DFT results

Compound; Symmetry; Theory; E_f (5 nm NP, from slabs relaxed by MLIP, not DFT) [eV atom⁻¹]
SrAu2O4; P42/mmc; r²SCAN+rVV10, with faces that a learned potential relaxed and DFT didn't; -1.032